First-principles data

Task: estimate the DFT (r2SCAN) result for Mg2AgSn2 [Cmmm] (remark: elastically unstable).
Answer: C44 14.7 GPa, C55 17.6 GPa and C66 -18.8 GPa

Task: estimate the hybrid DFT (HSE06) result for the (1 0 0) surface plane of CdSb₂ [Pna2₁] (top layer CdSb, then 2 Sb, from the bulk band edges).
Answer: surface electron affinity 3.49 eV

Task: estimate the r2SCAN+rVV10 with HSE06 band edges result for V on As's site in stibioclaudetite (SbAsO3) [P21/c].
Answer: unpaired-electron count n_unp at a net charge of +2 0.00, unpaired-electron count n_unp at a net charge of +1 1, unpaired-electron count n_unp at a net charge of 0 2, unpaired-electron count n_unp at a net charge of -2 2 and unpaired-electron count n_unp at a net charge of -4 2

Q: What does HSE06+D3 give for LiAgInAlSe₄ [I4̄]?
A: The volume is 24.2 Å³ per atom.

Q: What does DFT (r2SCAN) give for Ba₃Sr₅Mg [Imm2] (+1.5% (010) biaxial strain)?
A: The density of states within about 0.2 eV of the Fermi energy is 1.073 states/eV per atom, the E_strained − E_unstrained is 1.285 meV atom⁻¹ and the average in-plane stress (tensile positive) is 0.267 GPa.

Task: estimate the r2SCAN + SOC result for holes in WNiP2 [P63/mmc] (remark: The undoped crystal's own electrons and holes change the coefficient by 10 μV/K or more up to 10²¹ per cm³ at 300 K, up to 10²¹ at 600 K and up to 10²¹ at 900 K, and the second set's often at heavier doping and lower temperature too. Those values, of which some even have their sign reversed, hang on the overlap, and on giving electrons and holes the same relaxation time. r2SCAN can close a real gap. HSE06 gives these bands no gap).
Answer: thermoelectric power (TEP) at 300 K with doping of 1e+18 per cubic centimetre -2 uV/K, thermoelectric power (TEP) at 300 K with doping of 1e+19 per cubic centimetre -2 uV/K and thermoelectric power (TEP) at 300 K with doping of 1e+20 per cubic centimetre -2 uV/K

Task: estimate the DFT (r2SCAN) result for Mg2Zr3Pd3 [P63/mcm].
Answer: smallest magnesium–magnesium separation d_min 2.74 Å and NN Zr–Pd separation 2.76 Å

Task: estimate the DFT (r2SCAN) result for Ba₅Pt₂Ge [I4/mcm].
Answer: net magnetization 0.06 μB/atom

Task: estimate the DFT (r2SCAN) result for NdPtSn [Pnma].
Answer: Fermi-level density of states 0.50 per eV per atom

Q: What does DFT (r2SCAN) give for a neutral O-site vacancy in PbScIn₅Hf(BO₃)₈ [R3]?
A: The net magnetic moment of the vacancy supercell relative to the pristine supercell is 0.00 μB.

Q: What does DFT (r2SCAN) give for YAg₆Al₂ [P4/mmm]?
A: The volume-normalised absorption cross-section of a small spherical particle in water over 400–700 nm is 31 μm²/μm³ and the volume-normalised absorption cross-section of a small spherical particle in water over 700–1350 nm is 3.0 μm²/μm³.

Q: What does r2SCAN+rVV10 give for CrSn₃P₄ [P3] (remark: the magnetic order is undecided)?
A: The net magnetization is 0.00 μB/atom.

Task: estimate the DFT (r2SCAN) result for Sr₂CaRhO₆ [P2₁/c].
Answer: Weiss temperature -136 K

Task: estimate the hybrid DFT (HSE06) result for a neutral Bi-site vacancy (7-fold site) in graţianite (MnBi₂S₄) (simulation box of 28 atoms) (remark: not the ground state).
Answer: calculated widest gap in the density of states around EF 0.749 eV, calculated ε(lowest unoccupied) − ε(highest occupied) 0.058 eV, total spin magnetic moment of the cell 17 μB and largest atomic spin magnetic moment 4.531 μB

Q: What does r2SCAN+rVV10 with HSE06 band edges give for the CaF₂(110)/AlAs(110) heterojunction?
A: The VBO (CaF₂ relative to AlAs) is -5.66 eV and the CBO (CaF₂ relative to AlAs) is 1.85 eV.

Q: What does HSE06+D3 give for a sheet of HfNAt [Pmmn] (2 layers)?
A: The cleavage energy is 0.20 J m⁻².